| Formula | Symmetry | Method | Remark | Result |
|---|---|---|---|---|
| tetragonal Nb2Fe intermetallic | I4/mcm, #140 | PET-OMat-S (machine-learned potential) | without LO-TO splitting | top zone-centre optical mode 268 cm^-1 |
| monoclinic ordered PbZnSe0.5S0.5Te | Pm, #6 | PBEsol | - | orientationally averaged effective hole mass (harmonic average) 0.558 m_0; G_VRH 19.07 GPa; polycrystalline Young's modulus (Hill) 49.90 GPa; Poisson's ratio ν_H in the Hill approximation 0.309; longitudinal wave velocity of the polycrystalline aggregate 3.183 km s⁻¹ |